First-principles data

HSE predicts that Al migration by the interstitial mechanism in Si (diamond-cubic, charge +1) has a migration barrier (at least along [1 0 -1]) of 1.31 eV.

HSE predicts that Si_i diffusion in wurtzite AlN (q = +4) (remark: r2SCAN's barrier changed by +0.40 eV from the smaller supercell to the larger, so it may not be converged in the cell's size; r2SCAN's value in the smaller cell, where this and the later corrections are taken, differs from the larger cell's by 0.41 eV; this method missed its lab check) has a migration barrier (within the (0 0 1) plane) of 2.86 eV.

r2SCAN on a learned potential's paths gives Se_i diffusion in ordered Cd0.2Zn0.8Se (I-4m2) (path: the easiest) a migration barrier of 0.31 eV.

r2SCAN on a learned potential's paths gives V_Co migration in face-centered cubic Co (path: the easiest) a migration barrier of 1.16 eV.

HSE predicts that Li_i diffusion in diamond-cubic Ge (q = +1) has a migration barrier (in all three dimensions) of 0.47 eV.

RPA+ on r2SCAN's orbitals predicts that C_i diffusion in bulk 2H-MoS2 (q = 0) (remark: this method missed its lab check) has a migration barrier (within the (0 0 1) plane) of 2.04 eV.

HSE predicts that Li_i diffusion in wurtzite BeO (q = +1) has a migration barrier (within the (0 0 1) plane) of 1.32 eV.

HSE predicts that Co_i diffusion in monoclinic HfO2 (q = +2, unpaired electrons: 1) (remark: If the spin changes on the way, to 3 unpaired electrons, the barrier in r2SCAN could be as low as 3.10 eV; If the spin changes on the way, to 3 unpaired electrons, the barrier in HSE06 could be as low as 2.89 eV) has a migration barrier (along [1 0 1]) of 3.42 eV.

r2SCAN+rVV10 on a learned potential's paths gives F_i diffusion in RbThSe2F (P21/m) (ion charge: -1, path: the easiest) a migration barrier of 0.53 eV.

RPA+ on r2SCAN's orbitals predicts that Cr_i diffusion in β-Si3N4 (q = +2, unpaired electrons: 4) (remark: this method missed its lab check) has a migration barrier (along [0 0 1]) of 0.38 eV.

r²SCAN gives migration of the B_Ga–V_Ga pair in β-Ga2O3 (q = -3) a migration barrier (along [0 1 0]) of 2.10 eV, a top of the highest hop in which the guest moves of 1.72 eV, a upper bound on the migration barrier (within the (2 0 -1) plane) of 2.98 eV and a upper bound on the migration barrier (in all three dimensions) of 3.48 eV.

r²SCAN gives Si migration by the interstitial mechanism in WSe2 (P63/mmc) (bulk 2H, charge +2) a migration barrier (within the (0 0 1) plane) of 1.14 eV and a upper bound on the migration barrier (in all three dimensions) of 2.45 eV.